Calculated properties

| Compound | Space group | Case | Method | Remark | Result |
|---|---|---|---|---|---|
| CsLiHgCl4 (cesium lithium mercury chloride) | Ama2 | - | r²SCAN+rVV10 | - | average volume per atom 31.2 Å³/atom |
| Zn3S2Se | Imm2 | under biaxial strain of -3% in the (010) plane | PBEsol | - | ε(0) 9.2 |
| Ti-W-Rh-Cu compound TiWRhCu | P4mm | - | PET-OMAD-S (machine-learned potential) | without LO-TO splitting | maximum zone-center phonon frequency (no LO-TO splitting) 272 cm⁻¹ |
| T2-MgAl2C2 | P-3m1 | under biaxial strain of +0.8% in the (11-20) plane | PBEsol on HSE06 bands + spin-orbit coupling | - | directionally averaged electron mobility at 300 K 207.8 cm²/Vs; average in-plane electron mobility at 300 K (strain plane) 212.7 cm²/Vs; electron drift mobility at 300 K, perpendicular to the strain plane 198.2 cm²/Vs; μ_h (300 K, directional average) 52.95 cm²/Vs; mean μ_p within the strained plane at T = 300 K 68.55 cm²/Vs; hole mobility μ_h normal to the plane of strain at 300 K 21.77 cm²/Vs |
| Sr-Rh-Pd compound Sr2Rh3Pd | R-3m | - | PBEsol | - | average volume per atom 18.7 Å³/atom |
| Sr-La-Mg-Sn compound SrLa2Mg2Sn3 | P4/mmm | - | r²SCAN | - | magnetic moment per atom 0.00 μ_B/atom |
| TlNb3Te3 (thallium niobium telluride) | P63/m | - | r²SCAN+rVV10 | - | magnetic moment per atom 0.00 μ_B/atom |
| LaCo2Ga8 | Pbam | compare: mixture | LDA | - | calculated LDA band gap 0.00 eV |
| Y4Rh9Si5 (yttrium rhodium silicide) | R-3m | - | r²SCAN | - | magnetic moment per atom 0.00 μ_B/atom |
| ThC3 (thorium carbide) | R-3m | - | r²SCAN | - | density 6.58 g/cm3; cohesive energy per atom 7.25 eV/atom |
| GdCoC (gadolinium cobalt carbide) | P42/mmc | double counting: fixed, kelvin: 600 | PBEsol+DMFT at 600 K with a fixed double counting | - | DMFT magnetic-ion character of the band-edge states (lesser of the two edge values, 0 if there is no gap or a broad band defines it) 0.0 % |
| KVF3 | I4/mcm | - | r²SCAN+rVV10 | - | density 3.54 g/cm3; E_compound − E_competing phases -24 meV atom⁻¹; cohesive energy per atom 4.83 eV/atom |
| Cs3MgH5 (cesium magnesium hydride) | I4/mcm | - | derived from G₀W₀@HSE06 | - | band gap increase from HSE06 to G0W0 1.68 eV |
| NaInF4 (sodium indium fluoride) | R-3m | (11-20) face, 7.8 Å thick film | PBE | - | surface ionization potential 8.11 eV |
| B2PSb | R3m | under biaxial strain of +1% in the (0001) plane | PBEsol on HSE06 bands + spin-orbit coupling | doubtful | μ_h (300 K, directional average) 2317 cm²/Vs; mean μ_p within the strained plane at T = 300 K 2988 cm²/Vs; hole mobility μ_h normal to the plane of strain at 300 K 976.4 cm²/Vs |
| Au-Al compound Au2Al | Pnma | - | r²SCAN | - | density 13.73 g/cm3; E_compound − E_competing phases 69 meV atom⁻¹; cohesive energy per atom 3.73 eV/atom; density of states at the Fermi energy 0.32 per eV per atom |